First-principles data

Formula & Symmetry & Theory & Bulk modulus [GPa] & experiment \\
\hline
SnPdTe3 & R-3m, rhombohedral & r2SCAN+rVV10 & 43 & - \\
AuPd5Si & P4/mmm, tetragonal & DFT (r2SCAN) & 174 & - \\
Mn2CrC & Cmcm, orthorhombic & DFT (r2SCAN) & 325 & - \\
PtNiLa2O6 & P21/c, monoclinic & r2SCAN+U & 169 & - \\
C22H20Mn2N4O12P2 & P-1, triclinic & r2SCAN+rVV10 & 22 & - \\
Ag2SiTe2Se & Cmc21, orthorhombic & DFT (r2SCAN) & 46 & - \\
Sn3InPt2Ba2 & Cm, monoclinic & DFT (r2SCAN) & 57 & - \\
L12 Ni3Ge & Pm-3m, cubic & DFT-PBEsol & 219 & - \\
tetragonal GeO2 & - & revPBE+D3, Reuss's bound, as under hydrostatic pressure & 210 & bulk modulus 257.6 GPa (rutile structure, 298 K, adiabatic) \\
ZnBa2Si2O7 & C2/c, monoclinic & DFT (r2SCAN) & 85 & - \\
AlY3S6 & Pnnm, orthorhombic & DFT (r2SCAN) & 90 & - \\
Ni20V3B6 & Fm-3m, cubic & DFT (r2SCAN) & 257 & - \\
CrHfP & Pnma, orthorhombic & DFT (r2SCAN) & 158 & - \\
Sc2Zn3Ge & Pmc21 & DFT (r2SCAN) & 91 & - \\
PbCdAs2 & P-4m2, tetragonal & DFT-PBEsol & 50 & - \\
V4Al8BaO17 & P63/mmc, hexagonal & r2SCAN+U & 165 & - \\
Ba2Au3Si & Fmmm & r2SCAN+rVV10 & 58 & - \\
Al3Ta3C & Fd-3m, cubic & DFT (r2SCAN) & 204 & - \\
Ni2Mg5Y & Immm, orthorhombic & DFT (r2SCAN) & 60 & - \\
W2MoZr3Si3 & Amm2, orthorhombic & DFT-PBEsol & 197 & - \\
RuZr6Te2 & P-62m, hexagonal & DFT (r2SCAN) & 121 & - \\
SrHo2O4 & Pnma & r2SCAN+rVV10 & 129 & - \\
Pd9Si2 & Pnma, orthorhombic & DFT (r2SCAN) & 178 & - \\
Zn3MgO4 & P63mc, hexagonal & DFT (r2SCAN) & 143 & - \\